Simulation summary

ZrSi (space group Cmmm) by LDA -> volume of the unit cell (4 atoms) 68.35 Å³
Y2LaGaN (space group P4/mmm) by OFR2 -> volume of the unit cell (Z = 1) 112.1 Å³
TiTaO4 (space group P-42_1m) by MACE-MPA-0 (machine-learned potential) -> unit cell volume (Z = 2) 137.8 Å³
In4Ga2AlAs7 (space group C2) by PBEsol -> volume of the conventional unit cell (Z = 2) 720.4 Å³